Calculated properties

Au2Cu2AlIn3Te8 (C2, no. 5) was studied in DFT (r2SCAN), where its unit cell volume (32 atoms) equals 991.1 Å³.

Within PET-OMAD-S (machine-learned potential), Sc3BSn (Pm-3m, no. 221) is found to have a unit cell volume (5 atoms) of 97.43 Å³ and a volume per atom of 19.49 Å³.

In3Al2P4As (Imm2, no. 44) was studied in DFT-PBEsol, where its unit cell volume equals 475.3 Å³ and its number of atoms in the cell equals 20.

LiCu3I4 (P-43m, no. 215) was studied in r2SCAN+rVV10, where its unit cell volume (8 atoms) equals 213.6 Å³ and its volume per atom equals 26.70 Å³.

CrFeIr2 (Pmm2, no. 25) was studied in DFT (r2SCAN), where its unit cell volume equals 53.28 Å³, its number of formula units Z equals 1 and its volume per atom equals 13.32 Å³.

Within r2SCAN+U+rVV10, Cu2TiO3 (Pmmn, no. 59) is found to have a unit cell volume of 144.8 Å³ and a number of formula units Z of 2.

Within DFT-PBEsol, SnGe2Te3 (Cm, no. 8) is found to have a unit cell volume (12 atoms) of 335.0 Å³.

Within DFT (r2SCAN), TaV2Ru3 (P4/mmm, no. 123) is found to have a unit cell volume of 85.08 Å³ and a number of atoms in the cell of 6.

Within SCAN, AlPtCu2 (P2/m, no. 10) is found to have a unit cell volume (Z = 1) of 51.21 Å³.

Ca2PdH4 (I4/mmm, no. 139) was studied in PET-MAD-S 1.6 (machine-learned potential), where its unit cell volume (Z = 2) equals 173.3 Å³ and its volume per atom equals 12.38 Å³.

TaCoNi2 (Amm2, no. 38) was studied in TM, where its unit cell volume equals 188.8 Å³ and its number of atoms in the cell equals 16.

GeSi7C8 (P3m1, no. 156) was studied in DFT-PBE, where its unit cell volume equals 171.2 Å³ and its number of formula units Z equals 1.

La2N2Se (C2/c, no. 15) was studied in DFT (r2SCAN), where its unit cell volume equals 402.2 Å³, its number of atoms in the cell equals 20 and its volume per atom equals 20.11 Å³.

PbGe (P3m1, no. 156) was studied in hybrid DFT (HSE06), where its unit cell volume equals 181.2 Å³, its number of formula units Z equals 3 and its volume per atom equals 30.20 Å³.

Ti2ZrMoSi4 (C2/m) was studied in DFT-PBE, where its unit cell volume (16 atoms) equals 255.1 Å³.

Rh3Ir4 (I4/mmm, no. 139) was studied in DFT (r2SCAN), where its unit cell volume (Z = 2) equals 196.0 Å³.